triclinic C24H20Cd2Cl2N12O2 (#2) was studied in r2SCAN+rVV10 shifted to the HSE06 gap, where its RI at 589 nm (vibration direction 53° from a) equals 1.64, its RI at 589 nm (vibration direction 39° from a) equals 1.99 and its refractive index (589 nm, 26° from c) equals 2.14.
monoclinic Na2Pb3ZrS6 (#12) was studied in r2SCAN shifted to the HSE06 gap, where its nb(589 nm) equals 3.05, its RI at 589 nm (vibration direction 9° from a) equals 3.10 and its principal refractive index at 589 nm (axis nearly normal to the ab plane) equals 3.47.
monoclinic C20H14N2O2 (#14) was studied in r2SCAN+rVV10 shifted to the HSE06 gap, where its RI at 589 nm (vibration direction 43° from a) equals 2.09, its nb(589 nm) equals 2.10 and its refractive index (589 nm, 37° from c) equals 2.67.
Within r2SCAN shifted to the HSE06 gap with spin–orbit coupling, monoclinic Ca2PbBr6 (#12) is found to have a RI at 589 nm (vibration direction 36° from a) of 1.97, a nb(589 nm) of 2.03 and a refractive index (589 nm, 42° from c) of 2.05.
monoclinic NaHg2GaF8 (#10) was studied in r2SCAN shifted to the HSE06 gap, where its refractive index (589 nm, 36° from c) equals 1.56, its RI at 589 nm (vibration direction 35° from a) equals 1.57 and its nb(589 nm) equals 1.60.
Within r2SCAN shifted to the HSE06 gap with spin–orbit coupling, orthorhombic BiCl3 (#62) is found to have an a-axis refractive index at 589 nm of 2.37, a nb(589 nm) of 2.42 and a refractive index along the c axis at 589 nm of 2.32.
Within r2SCAN shifted to the HSE06 gap, cuspidine-type Nd4Al2O9 is found to have a refractive index along the c axis at 589 nm of 1.86, a nb(589 nm) of 1.87 and a refractive index along a* (λ = 589 nm) of 1.88.
monoclinic C2H3Cl3 (#14) was studied in r2SCAN+rVV10 shifted to the HSE06 gap, where its refractive index (589 nm, 36° from c) equals 1.61, its nb(589 nm) equals 1.72 and its RI at 589 nm (vibration direction 38° from a) equals 1.75.
Within r2SCAN+rVV10 shifted to the HSE06 gap, Na2AgCeCl8 (P-1) is found to have a refractive index (589 nm, 32° from c) of 1.66, an index of refraction at 28° to the b-axis for a wavelength of 589 nm of 2.06 and a RI at 589 nm (vibration direction 36° from a) of 2.15.
Within r2SCAN+rVV10 shifted to the HSE06 gap, Gd(SH)2Cl (P21/m) is found to have a n (λ = 589 nm, E nearly ⊥ bc) of 2.18, a refractive index (589 nm, 7° from c) of 2.19 and a nb(589 nm) of 2.20.
Within r2SCAN+rVV10 shifted to the HSE06 gap, Rb2TiSeS2 (Cmcm) is found to have an a-axis refractive index at 589 nm of 2.30, a nb(589 nm) of 2.50 and a refractive index along the c axis at 589 nm of 3.57.
Within r2SCAN+rVV10 shifted to the HSE06 gap, monoclinic RbNaHfS3 (#15) is found to have a RI at 589 nm (vibration direction 22° from a) of 2.11, a nb(589 nm) of 2.24 and a refractive index (589 nm, 11° from c) of 2.31.
Within r2SCAN shifted to the HSE06 gap with spin–orbit coupling, trigonal RbPbLaCl6 (#163) is found to have a refractive index at 589 nm (E ⊥ c) of 1.77 and a refractive index along the c axis at 589 nm of 1.71.
tetragonal Rb2TlPaF8 (#119) was studied in r2SCAN shifted to the HSE06 gap, where its refractive index at 589 nm (E ⊥ c) equals 1.60 and its refractive index along the c axis at 589 nm equals 1.61.
Within r2SCAN+rVV10 shifted to the HSE06 gap, rhombohedral ordered MgTe0.25Se0.75 (#160) is found to have a refractive index at 589 nm (E ⊥ c) of 2.25 and a refractive index along the c axis at 589 nm of 2.26.
Within r2SCAN+rVV10 shifted to the HSE06 gap, orthorhombic C14H8Br2O2 (#18) is found to have an a-axis refractive index at 589 nm of 2.00, a nb(589 nm) of 2.10 and a refractive index along the c axis at 589 nm of 1.71.